* Ti2ZrPb3O9 in Cm: r2SCAN unit cell volume 404.1 Å³, number of formula units Z 2, volume per atom 13.47 Å³
* BaB2O4 in P2_1/c: r2SCAN+rVV10 unit cell volume (Z = 4) 310.0 Å³
* ZnHf2N in R-3m: HSE06 unit cell volume (hexagonal axes) 187.1 Å³, number of atoms in the cell 12, volume per atom 15.59 Å³
* SnSSe in C2/m: PBE+D3(BJ) unit cell volume 289.0 Å³, number of atoms in the cell 12
* CaFeF5 in C2/c: r2SCAN unit cell volume (Z = 4) 404.3 Å³
* Cd4HgS2Se3 in R3m: HSE06 unit cell volume (hexagonal axes) 829.4 Å³, number of formula units Z 3
* Tl4P2O7 in C2/c: r2SCAN unit cell volume (Z = 4) 1003 Å³, volume per atom 19.28 Å³
* LiCoV3O8 in C2/m: PBE+U unit cell volume 307.8 Å³, number of atoms in the cell 26
* Cd4S3Se in P3m1: Stillinger-Weber (force field) unit cell volume 204.2 Å³, number of formula units Z 1
* YZn3Ga4 in P4/mmm: r2SCAN-L unit cell volume (Z = 1) 143.3 Å³
* CsBrCl2 in R-3m: OFR2 unit cell volume (hexagonal axes) 379.6 Å³, number of formula units Z 3
* AgBaAsO4 in P-42c: SevenNet-0+D3(BJ) (machine-learned potential) unit cell volume (Z = 2) 306.1 Å³
* ordered Hf0.5Ti0.5GeSi in C2: MACE-MPA-0 (machine-learned potential) unit cell volume 192.0 Å³, number of atoms in the cell 12, volume per atom 16.00 Å³
* zircon-type CrLuO4: r2SCAN unit cell volume 302.4 Å³, number of atoms in the cell 24
* In2BaTe4 in P4/nbm: r2SCAN+D3(BJ)-ATM unit cell volume (Z = 2) 528.7 Å³
* SnSi3Ge4 in R3m: LDA unit cell volume (hexagonal axes) 549.4 Å³, number of formula units Z 3, volume per atom 22.89 Å³
* Sb4N5 in I4/m: PBEsol unit cell volume 268.0 Å³, number of formula units Z 2
* Ag3LiO2 in Pn-3m: MACE-MPA-0 (machine-learned potential) unit cell volume 180.0 Å³, number of formula units Z 2
* Ge4AsTe5 in Immm: r2SCAN+rVV10 unit cell volume (Z = 2) 517.0 Å³
* Zn2Hg2CsSb3 in P6_3/mmc: r2SCAN+rVV10 unit cell volume 495.0 Å³, number of atoms in the cell 16
* PdMoNbZr in F-43m: optB88-vdW unit cell volume 281.7 Å³, number of formula units Z 4, volume per atom 17.61 Å³
* GaAlNb7TaGe2 in P1: r2SCAN unit cell volume 204.6 Å³, number of formula units Z 1
* C7H5As in Pc: HSE06+D3 unit cell volume 337.3 Å³, number of atoms in the cell 26
* BaKSb in P6_3/mmc: BEEF-vdW unit cell volume 242.9 Å³, number of atoms in the cell 6, volume per atom 40.48 Å³
* SnTiSi in Fdd2: r2SCAN unit cell volume (Z = 8) 419.3 Å³
* ReMgSr2O6 in C2/m: r2SCAN unit cell volume 245.0 Å³, number of atoms in the cell 20, volume per atom 12.25 Å³
* HfPt4S6 in C2/m: r2SCAN+D4 unit cell volume 502.3 Å³, number of atoms in the cell 22
* Mg2GeO4 in P-3m1: rigid-ion Morse (force field) unit cell volume 159.6 Å³, number of formula units Z 2
* CrCsF3 in I4/mcm: r2SCAN+U unit cell volume (20 atoms) 337.6 Å³, volume per atom 16.88 Å³
* Nb3Ta3PN5 in C2: LDA unit cell volume (24 atoms) 271.8 Å³
* Nb2Cs2Se5S in P2_1: r2SCAN+rVV10 unit cell volume 596.2 Å³, number of formula units Z 2, volume per atom 29.81 Å³
* LaAs2O4I in P4/mmm: MACE-MPA-0 (machine-learned potential) unit cell volume (8 atoms) 129.7 Å³